At the r2SCAN level, Sr2Ta3O9 (P4/mmm, tetragonal) shows a cell volume V (Z = 1) of 189.4 Å³.
At the SevenNet-l3i5 (machine-learned potential) level, rhombohedral CsGeCl3 (R3m) shows a cell volume V (hexagonal axes, Z = 3) of 520.8 Å³ and a volume per atom of 34.72 Å³.
According to BLYP, Cd2HgZnSe4 (P3m1, trigonal) has a conventional cell volume of 242.8 Å³ and a number of formula units Z of 1.
At the r2SCAN+rVV10 level, KAlF4 (P4/mbm, tetragonal) shows a unit cell volume of 152.8 Å³, a number of atoms in the cell of 12 and a volume per atom of 12.73 Å³.
At the PBEsol level, InAlO3 (R3c, rhombohedral) shows a cell volume V (hexagonal axes, Z = 6) of 306.4 Å³.
According to r2SCAN, Ti6Pd7Al16 (Fm-3m, cubic) has a volume of the conventional unit cell of 1795 Å³ and a number of atoms in the cell of 116.
According to SevenNet-0 (machine-learned potential), TaSbO4F2 (I-42m, tetragonal) has a volume of the unit cell of 483.6 Å³ and a number of formula units Z of 4.
According to r2SCAN+rVV10, LiAlTe2 (I-42d) has a unit cell volume of 474.4 Å³ and a number of atoms in the cell of 16.
According to r2SCAN+SOC, cubic NbN has a conventional cell volume of 85.86 Å³ and a number of formula units Z of 4.
According to HSE06, Ir2CuZn3 (Cmmm, orthorhombic) has a unit cell volume (12 atoms) of 161.4 Å³.
At the rev-vdW-DF2 level, FeVN2Cl2 (P-6m2, hexagonal) shows a cell volume V (Z = 1) of 91.81 Å³ and a volume per atom of 15.30 Å³.
At the r2SCAN+rVV10 level, NaBiMo2O8 (I-4, tetragonal) shows a volume of the conventional unit cell of 311.0 Å³, a number of formula units Z of 2 and a volume per atom of 12.96 Å³.
At the r2SCAN+rVV10 level, Rb5GaI6 (C2/m, monoclinic) shows a volume of the conventional unit cell (24 atoms) of 1110 Å³.
According to r2SCAN, PdP2O6 (Pmna) has a unit-cell volume (Z = 2) of 244.6 Å³.
According to r2SCAN, SiSe2 (I-42d, tetragonal) has a unit cell volume (12 atoms) of 317.5 Å³ and a volume per atom of 26.46 Å³.
At the r2SCAN+rVV10 level, wurtzite InSb shows a conventional cell volume (Z = 2) of 139.1 Å³.
According to HSE06, Hg2Mn2S3Te (Pm, monoclinic) has a conventional cell volume of 210.2 Å³ and a number of formula units Z of 1.
According to PBEsol, In3AlP3As (Amm2) has a cell volume of 789.1 Å³, a number of formula units Z of 4 and a volume per atom of 24.66 Å³.
According to PBEsol, HgSnSe (Cmme, orthorhombic) has a cell volume (12 atoms) of 307.5 Å³.
At the optB88-vdW level, TaNbC2 (P-6m2, hexagonal) shows a volume of the unit cell of 45.12 Å³ and a number of formula units Z of 1.
At the r2SCAN level, Ru3Sn7 (Im-3m) shows a unit cell volume (40 atoms) of 829.6 Å³ and a volume per atom of 20.74 Å³.
At the PBE level, V2ZnB2 (P-6m2, hexagonal) shows a cell volume of 54.25 Å³, a number of atoms in the cell of 5 and a volume per atom of 10.85 Å³.
According to r2SCAN, Ni6Zn2Ga3Al (P3m1, trigonal) has a cell volume V of 141.2 Å³ and a number of formula units Z of 1.
At the r2SCAN+rVV10 level, Tl4InO2Br3 (P-4m2, tetragonal) shows a conventional cell volume (Z = 1) of 253.4 Å³.
According to LAK, Zr2Ga (I4/mcm, tetragonal) has a cell volume of 257.9 Å³, a number of formula units Z of 4 and a volume per atom of 21.49 Å³.
According to LDA, MgNiO2 (P4/mmm) (remark: doubtful) has a volume of the unit cell of 34.48 Å³, a number of formula units Z of 1 and a volume per atom of 8.619 Å³.
According to rev-vdW-DF2, PbGeBr2Cl2 (P21, monoclinic) has a conventional cell volume of 330.8 Å³ and a number of formula units Z of 2.
According to r2SCAN, Y2InGa9N12 (P1, triclinic) has a volume of the unit cell of 305.4 Å³ and a number of formula units Z of 1.
At the r2SCAN level, Mn3Co2ZnSb3 (Imm2, orthorhombic) shows a unit cell volume of 318.2 Å³ and a number of formula units Z of 2.
According to MACE-MPA-0 (machine-learned potential), NaLuZr2O6 (Fm-3m) has a unit cell volume of 564.4 Å³, a number of atoms in the cell of 40 and a volume per atom of 14.11 Å³.
At the PBEsol level, BaLuCuFeO5 (P4mm, tetragonal) (remark: not the ground state) shows a volume of the unit cell of 109.9 Å³ and a number of atoms in the cell of 9.
According to r2SCAN+rVV10, Fe4Ag5 (I4/mmm, tetragonal) has a volume of the conventional unit cell of 270.1 Å³ and a number of atoms in the cell of 18.